Calculated properties

formula & space group & functional & result \\
\hline
NiSnF6 & R-3 & r²SCAN+U & magnetization M 0.0 μB/atom \\
In$_2$(N$_2$H$_6$)F$_8$·2H$_2$O & P$\bar{1}$ & r²SCAN+rVV10 & G-modulus 21.6 GPa; Young's modulus E 57.1 GPa; transverse contraction ratio 0.32; theoretical density 3.40 g/cm^3; bulk modulus (K) 47.3 GPa; universal elastic anisotropy (A$_U$) 1.5 \\
Zr2Ru5GaSi2 & P4/mbm & r²SCAN & plasma frequency 2.45 eV; root-mean-square Fermi velocity 3.30 ×10⁵ m/s; product of resistivity and mean free path 30.9 ×10⁻¹⁶ Ω m²; minimum unscreened plasma frequency 1.51 eV; largest intraband plasma frequency 3.67 eV; ρλ product along the best axis 16.5 ×10⁻¹⁶ Ω m² \\
La$_2$Cu$_4$Sn$_3$Ge & P$\bar{4}$m2 & r²SCAN & 4p-projected local density of states at the Fermi level per eV per germanium atom 0.32 \\